Formula  Space group  System  Method  Remark  Zero phonon line (electron capture at charge 0) [eV]  Relaxation energy (electron capture at charge 0) [eV]  Mean phonon energy (electron capture at charge 0) [meV]  Lower bound on the Huang Rhys factor (electron capture at charge 0)  Classical barrier to nonradiative capture (electron capture at charge 0) [eV]  Emission peak if radiative (electron capture at charge 0) [eV]
Mg6S5Se  C2/m  Mg-site Li, site 4i at 0.26 0 0.75  r2SCAN with HSE06 band edges  further charges may be stable  3.02  0.59  38  15.6  2.49  2.43